First-principles data

1. Cu9Au5 (R-3m): r2SCAN meta-GGA calculated band-gap energy 0.0 eV
2. delta-LiAlO2: B3PW91 calculated band-gap energy 8.4 eV